Simulation summary

Crystal; Space group; Theory; Remark; Total magnetic moment [μB per formula unit]
ZrPtSn; P-62c; r²SCAN; -; 0.00
Sb3S4I; P2_1/m; r2SCAN+rVV10; -; 0.00
TbPd3In2; P-3m1; PBE; 4f moments left out; 0.00
Hf5IrAu4; P4/n; PBE; -; 0.00
Ti3Cu; Pm-3n; PBE; -; 0.00
TaVO4; Pmn21; r²SCAN; another spin order may be lower; 2.00
Tl2Ba2CuO6; Cmce; r2SCAN+U; -; 0.00
LaY4Mg; P4/mmm; r²SCAN; -; 0.00
Ba2SbAs; P212121; r²SCAN; -; 0.00
Cu2CdHfTe4; P-42m; r2SCAN+rVV10; -; 0.00
lutetium aluminum gallium garnet (Lu3Ga3Al2O12); -; HSE06; -; 0.00
Sc2TiBiO6; R3; optB88-vdW; another spin order may be lower; 0.97
ZnSiP2; P-4m2; HSEsol; -; 0.00
Fe(SO4)F; C2/c; r2SCAN+U; -; 0.00
Ba2AgTaO6; Fm-3m; r²SCAN; -; 0.00
KBi2Te3; P-3m1; r²SCAN; -; 0.00
SrCrHO2; Ama2; r²SCAN; -; 0.00
Ag2Ti4O9; P-3c1; HSE06; -; 0.00
Ba4Au3Tl; Im-3m; PBE; -; 0.00
Ta2O5; Pmmn; r2SCANh; -; 0.00
Heusler TbAu2In; -; PBEsol; other calculations of this phase find no net moment; 5.94
CoAg6Sn; R-3m; r²SCAN; -; 0.00
MgNi3F8; R-3m; rev-vdW-DF2; -; 6.0
K2PdCl6; P2_1/c; PBE; -; 0.00
V4InC2S; P-6m2; r²SCAN; -; 0.26
KGaS2; R-3m; r²SCAN; -; 0.00
MnGeS3; P63/mmc; r2SCAN+rVV10; -; 0.00
K2TiGeSe4; I-42m; r2SCAN+rVV10; -; 0.00
Nb2PtC; P6_3/mmc; r²SCAN; -; 0.00
MgBe2S3; Cmc2_1; HSE06; -; 0.00
Nb3WTe7Se; R3m; optB86b-vdW; -; 0.00
L12 ScRh3; -; vdW-DF-cx; -; 0.00